Crystal	Symmetry	Functional	ΔEf [eV/atom]
CaCd2N	P4/nmm	PBE	-0.30